{"compound": "BaMn2P2O8", "space_group": "No. 148", "method": "r²SCAN+U", "entropy of lattice vibrations at 50 K [J/(mol K)]": 21, "entropy of lattice vibrations at 100 K [J/(mol K)]": 70, "entropy of lattice vibrations at 200 K [J/(mol K)]": 170, "entropy of lattice vibrations at 298 K [J/(mol K)]": 251, "entropy of lattice vibrations at 600 K [J/(mol K)]": 433, "entropy of lattice vibrations at 1000 K [J/(mol K)]": 585}
{"compound": "Ag3Cr2TiSe6", "space_group": "C2/m", "method": "r²SCAN", "E above hull [meV atom⁻¹]": 67, "cohesive energy (E_coh) [eV per atom]": 3.60, "DOS(EF) [per eV per atom]": 0.05, "band value of the electronic specific heat coefficient [mJ/(mol K²)]": 1.3, "D_calc [g/cm³]": 5.73}
{"compound": "Nb2CaKO6", "space_group": "No. 65", "system": "under +3% shear between [010] and [001]", "method": "PBEsol+DMFT", "γ [mJ/(mol K²)]": 6.25}
{"compound": "Pd3Cu3Te8", "space_group": "No. 166", "method": "r²SCAN+rVV10", "E above hull [meV atom⁻¹]": 64, "cohesive energy (E_coh) [eV per atom]": 3.46, "DOS(EF) [per eV per atom]": 0.66, "band value of the electronic specific heat coefficient [mJ/(mol K²)]": 21.8, "D_calc [g/cm³]": 7.47, "E_form (SOC) [eV per atom]": -0.186}
{"compound": "L12 Fe3Ge", "system": "-1% uniaxial deformation along [001]", "method": "PBEsol+DMFT", "γ [mJ/(mol K²)]": 105.16}
{"compound": "chromium titanium aluminum carbide (TiCr2AlC2)", "space_group": "No. 194", "system": "under +1.12% shear between [11-20] and [0001]", "method": "PBEsol+DMFT", "γ [mJ/(mol K²)]": 17.502}
{"compound": "ordered In0.2Ga0.6Al0.2", "space_group": "No. 12", "method": "r²SCAN", "E above hull [meV atom⁻¹]": 96, "cohesive energy (E_coh) [eV per atom]": 2.81, "DOS(EF) [per eV per atom]": 0.35, "band value of the electronic specific heat coefficient [mJ/(mol K²)]": 0.82, "D_calc [g/cm³]": 5.77}
{"compound": "HfSiOTe3", "space_group": "No. 65", "method": "r²SCAN, harmonic, at constant volume", "r²SCAN-calculated harmonic lattice heat capacity Cv at 298 K [J/(mol K)]": 136.8}
{"compound": "CaPd2Si", "space_group": "Pnma", "method": "r²SCAN", "E above hull [meV atom⁻¹]": 0.0, "cohesive energy (E_coh) [eV per atom]": 4.58, "DOS(EF) [per eV per atom]": 0.36, "band value of the electronic specific heat coefficient [mJ/(mol K²)]": 3.40, "D_calc [g/cm³]": 6.61}
{"compound": "GaNi2Pt (100) surface", "space_group": "No. 119", "system": "slab thickness = 3.7 Å", "method": "PBEsol+DMFT", "γ [mJ/(mol K²)]": 27.460}
{"compound": "Pr4Na2O2Cl9", "space_group": "No. 11", "method": "r²SCAN", "entropy of lattice vibrations at 50 K [J/(mol K)]": 75, "entropy of lattice vibrations at 100 K [J/(mol K)]": 216, "entropy of lattice vibrations at 200 K [J/(mol K)]": 440, "entropy of lattice vibrations at 298 K [J/(mol K)]": 593, "entropy of lattice vibrations at 600 K [J/(mol K)]": 879, "entropy of lattice vibrations at 1000 K [J/(mol K)]": 1093}
{"compound": "VMnPd4", "space_group": "Pmmm", "method": "r²SCAN", "E above hull [meV atom⁻¹]": 33, "cohesive energy (E_coh) [eV per atom]": 4.40, "DOS(EF) [per eV per atom]": 0.60, "band value of the electronic specific heat coefficient [mJ/(mol K²)]": 8.58, "D_calc [g/cm³]": 10.04}
{"compound": "lithium oxalate (Li2C2O4)", "space_group": "No. 14", "method": "r²SCAN", "entropy of lattice vibrations at 50 K [J/(mol K)]": 7.2, "entropy of lattice vibrations at 100 K [J/(mol K)]": 30.4, "entropy of lattice vibrations at 200 K [J/(mol K)]": 80.0, "entropy of lattice vibrations at 298 K [J/(mol K)]": 123.2, "entropy of lattice vibrations at 600 K [J/(mol K)]": 224.0, "entropy of lattice vibrations at 1000 K [J/(mol K)]": 312.8}
{"compound": "56.2Ta2O5·32.8SiO2·10.9TiO2 glass", "method": "r²SCAN+rVV10", "remark": "a learned potential made the glass", "vibrational entropy at 300 K [k_B per atom]": 2.31, "zero-point energy per atom [meV atom⁻¹]": 78.1}
{"compound": "La2Pt4AuSn3", "space_group": "P-4m2", "method": "r²SCAN", "E above hull [meV atom⁻¹]": 59, "cohesive energy (E_coh) [eV per atom]": 5.27, "DOS(EF) [per eV per atom]": 0.49, "band value of the electronic specific heat coefficient [mJ/(mol K²)]": 11.5, "D_calc [g/cm³]": 11.94, "E_form (SOC) [eV per atom]": -0.866}
{"compound": "BaPdAuGaSn", "space_group": "P4/nmm", "method": "r²SCAN", "E above hull [meV atom⁻¹]": 57, "cohesive energy (E_coh) [eV per atom]": 3.82, "DOS(EF) [per eV per atom]": 0.33, "band value of the electronic specific heat coefficient [mJ/(mol K²)]": 3.95, "D_calc [g/cm³]": 8.86, "E_form (SOC) [eV per atom]": -0.695}
{"compound": "Ga2ZnIr2NiZr3", "space_group": "No. 38", "method": "r²SCAN", "E above hull [meV atom⁻¹]": 24, "cohesive energy (E_coh) [eV per atom]": 5.59, "DOS(EF) [per eV per atom]": 0.53, "band value of the electronic specific heat coefficient [mJ/(mol K²)]": 11.16, "D_calc [g/cm³]": 10.26, "E_form (SOC) [eV per atom]": -0.792}
{"compound": "NbH", "space_group": "Cccm", "method": "r²SCAN", "E above hull [meV atom⁻¹]": 0.0, "cohesive energy (E_coh) [eV per atom]": 4.66, "DOS(EF) [per eV per atom]": 0.25, "band value of the electronic specific heat coefficient [mJ/(mol K²)]": 1.18, "D_calc [g/cm³]": 7.51, "observed": "NbH (phase not stated): density 7.6 g/cm³"}
{"compound": "VCaF4", "space_group": "No. 15", "method": "r²SCAN+U", "CV,m at 50 K [J/(mol K)]": 18.6, "CV,m at 100 K [J/(mol K)]": 60.6, "CV,m at 200 K [J/(mol K)]": 109.8, "CV,m at 298 K [J/(mol K)]": 128.4, "CV,m at 600 K [J/(mol K)]": 144.0, "CV,m at 1000 K [J/(mol K)]": 147.6}
{"compound": "La4GeAs2", "space_group": "I-42d", "method": "r²SCAN+rVV10", "E above hull [meV atom⁻¹]": 14, "cohesive energy (E_coh) [eV per atom]": 5.23, "DOS(EF) [per eV per atom]": 1.02, "band value of the electronic specific heat coefficient [mJ/(mol K²)]": 16.87, "D_calc [g/cm³]": 6.57}
{"compound": "W3Mo", "space_group": "Cmcm", "method": "PBEsol+DMFT", "γ [mJ/(mol K²)]": 4.256}
{"compound": "MnNi8Al2", "space_group": "C2/m", "method": "r²SCAN", "E above hull [meV atom⁻¹]": 78, "cohesive energy (E_coh) [eV per atom]": 4.62, "DOS(EF) [per eV per atom]": 0.65, "band value of the electronic specific heat coefficient [mJ/(mol K²)]": 16.9, "D_calc [g/cm³]": 7.81}
{"compound": "Pt6Ni2Fe", "space_group": "No. 136", "method": "r²SCAN", "E above hull [meV atom⁻¹]": 12, "cohesive energy (E_coh) [eV per atom]": 5.55, "DOS(EF) [per eV per atom]": 0.60, "band value of the electronic specific heat coefficient [mJ/(mol K²)]": 12.69, "D_calc [g/cm³]": 17.65, "E_form (SOC) [eV per atom]": -0.197}
{"compound": "Ba2YAg3Bi4", "space_group": "P-4m2", "method": "r²SCAN+rVV10", "E above hull [meV atom⁻¹]": 107, "cohesive energy (E_coh) [eV per atom]": 3.45, "DOS(EF) [per eV per atom]": 0.40, "band value of the electronic specific heat coefficient [mJ/(mol K²)]": 9.5, "D_calc [g/cm³]": 8.24, "E_form (SOC) [eV per atom]": -0.585}